First-principles data

DFT (r2SCAN) predicts that Ir8 Mg3 Sc1 (P3m1, No. 156) has an energy above the convex hull of 0.0 meV per atom, a cohesive energy (E_coh) of 5.98 eV/atom, a DOS(EF) of 0.57 per eV per atom, a band-structure Sommerfeld coefficient γ_band of 16.1 mJ/(mol K²), a crystal density of 14.09 g/cc and an energy of formation including the spin-orbit interaction of -0.476 eV/atom. r2SCAN+rVV10 gives Ge1 La3 Te2 (Immm, No. 71) an energy above the convex hull of 14 meV per atom, a cohesive energy (E_coh) of 5.27 eV/atom, a DOS(EF) of 0.36 per eV per atom, a band-structure Sommerfeld coefficient γ_band of 5.16 mJ/(mol K²), a crystal density of 6.27 g/cc and an energy of formation including the spin-orbit interaction of -1.641 eV/atom. DFT (r2SCAN) gives La8RuAg2C (P-1) an energy above the convex hull of 53 meV per atom, a cohesive energy (E_coh) of 4.45 eV/atom, a DOS(EF) of 0.88 per eV per atom, a band-structure Sommerfeld coefficient γ_band of 25.0 mJ/(mol K²) and a crystal density of 6.46 g/cc. DFT (r2SCAN) gives S1 Se2 Zr2 (C2/c, No. 15) an energy above the convex hull of 60 meV per atom, a cohesive energy (E_coh) of 5.51 eV/atom, a DOS(EF) of 0.50 per eV per atom, a band-structure Sommerfeld coefficient γ_band of 5.90 mJ/(mol K²) and a crystal density of 5.52 g/cc. DFT (r2SCAN) gives C2 Pb1 Ti3 (P63/mmc, No. 194) an energy above the convex hull of 0.0 meV per atom, a cohesive energy (E_coh) of 6.16 eV/atom, a DOS(EF) of 0.34 per eV per atom, a band-structure Sommerfeld coefficient γ_band of 4.86 mJ/(mol K²), a crystal density of 7.58 g/cc and an energy of formation including the spin-orbit interaction of -0.813 eV/atom. DFT (r2SCAN) predicts that Ir6 Si5 Zr3 (Pmmn, No. 59) has an energy above the convex hull of 42 meV per atom, a cohesive energy (E_coh) of 6.95 eV/atom, a DOS(EF) of 0.42 per eV per atom, a band-structure Sommerfeld coefficient γ_band of 14.0 mJ/(mol K²), a crystal density of 11.84 g/cc and an energy of formation including the spin-orbit interaction of -0.991 eV/atom. DFT (r2SCAN) gives Ga1 Pd1 Ru1 Zr1 (I-4m2, No. 119) an energy above the convex hull of 42 meV per atom, a cohesive energy (E_coh) of 5.40 eV/atom, a DOS(EF) of 0.27 per eV per atom, a band-structure Sommerfeld coefficient γ_band of 2.56 mJ/(mol K²) and a crystal density of 9.67 g/cc. DFT (r2SCAN) predicts that vanadium digermanide (VGe2) (Fddd, No. 70) has an energy above the convex hull of 132 meV per atom, a cohesive energy (E_coh) of 4.24 eV/atom, a DOS(EF) of 0.44 per eV per atom, a band-structure Sommerfeld coefficient γ_band of 3.15 mJ/(mol K²) and a crystal density of 6.91 g/cc. DFT (r2SCAN) gives CrFe3Pd12 (P4/mmm) an energy above the convex hull of 11 meV per atom, a cohesive energy (E_coh) of 4.32 eV/atom, a DOS(EF) of 0.67 per eV per atom, a band-structure Sommerfeld coefficient γ_band of 25.1 mJ/(mol K²) and a crystal density of 10.72 g/cc. DFT (r2SCAN) gives Cu6 Ga1 In1 (Pmm2, No. 25) an energy above the convex hull of 28 meV per atom, a cohesive energy (E_coh) of 3.62 eV/atom, a DOS(EF) of 0.31 per eV per atom, a band-structure Sommerfeld coefficient γ_band of 5.76 mJ/(mol K²) and a crystal density of 9.04 g/cc. DFT (r2SCAN) gives Ni2 Sn2 Y1 (I4/mmm, No. 139) an energy above the convex hull of 77 meV per atom, a cohesive energy (E_coh) of 4.43 eV/atom, a DOS(EF) of 0.63 per eV per atom, a band-structure Sommerfeld coefficient γ_band of 7.45 mJ/(mol K²), a crystal density of 7.54 g/cc and an energy of formation including the spin-orbit interaction of -0.440 eV/atom. DFT (r2SCAN) gives La8CoRh2Pd (P2/m) an energy above the convex hull of 71 meV per atom, a cohesive energy (E_coh) of 4.67 eV/atom, a DOS(EF) of 0.89 per eV per atom, a band-structure Sommerfeld coefficient γ_band of 25.1 mJ/(mol K²) and a crystal density of 6.39 g/cc.